First-principles data

Ti2MoMn3, (110) film, about 8 Å thick, with Fe for the outermost Mn; r2SCAN (remark: doubtful); net spin moment 0.42 μB per atom
zirconium diselenide (0001) with a zirconium dichloride (0001) overlayer; r2SCAN+rVV10 with HSE06 band edges; band offset VBM(ZrCl2) − VBM(ZrSe2) 0.514 eV; band offset CBM(ZrCl2) − CBM(ZrSe2) 1.04 eV
LiTl2AlF6 (Fm-3m); r2SCAN; energy above the hull (EAH) 21 meV/atom; cohesive energy of the solid 4.43 eV atom⁻¹; mass density 6.85 g/cm^3; DFT+SOC formation energy -2.928 eV atom⁻¹
SrCd5Cl12 (C2/m); r2SCAN+rVV10; minimum Cd–Cl interatomic distance 2.63 Å; minimum Sr–Cl interatomic distance 2.86 Å
SmScSi (I4/mmm); r2SCAN (remark: metallic, and in good metals electrons carry most of the heat); Pugh ratio (K/G) 1.46; speed of sound (longitudinal) 5.25 km/s; speed of sound (transverse waves) 3.14 km/s; average speed of sound 3.48 km/s; θD 360 K; κ_min 0.78 W m-1 K-1
AlHf4P (I422); SevenNet-0 (machine-learned potential); K0 128 GPa
AlMn2Nb2 (C2/m); PBEsol; K0 202 GPa
SmPSe4 (P-1); r2SCAN+rVV10; electron effective mass m* 0.83 m₀
trifluorosulfonium tetrafluoroborate (Pnma); r2SCAN+rVV10; mean atoms-in-molecules (AIM) basin volume for B 1.0 Å^3; mean atoms-in-molecules (AIM) basin volume for S 8.5 Å^3; mean atoms-in-molecules (AIM) basin volume for F 14.0 Å^3
SrZnOTe (P63mc); r2SCAN; position of the strongest Raman peak 155 cm^-1; percent area of the most intense Raman band 27; scattering efficiency per unit path length and solid angle of the strongest Raman peak 140 ×10⁻⁹ per cm per sr; Raman efficiency summed over all modes 540 ×10⁻⁹ per cm per sr; average electronic permittivity εel 5.45
Al5Mo (R-3c); LDA; calculated VBM–CBM gap 0.00 eV
TiAg2BaO4 (I222); r2SCAN; electron effective mass me* along the a direction 0.60 m₀; conduction-band effective mass along b 0.72 m₀; conduction-band effective mass along c 0.89 m₀